Simulation summary

compound & symmetry & functional & result \\
\hline
tetragonal VMoPd$_8$ & P4/m & HSEsol & unit cell volume (Z = 1) 141.2 Å³ \\
Sc2PdAl8 & P4/mmm & r2SCAN meta-GGA & volume of the unit cell 187.9 Å³; number of formula units Z 1 \\
triclinic C$_5$H$_{10}$N$_{10}$O$_2$ & P$\bar{1}$ & r2SCAN+rVV10 & volume of the conventional unit cell (Z = 2) 535.7 Å³ \\
hexagonal W$_2$MoN$_3$ & P$\bar{6}$m2 & r2SCAN meta-GGA & cell volume (6 atoms) 61.42 Å³ \\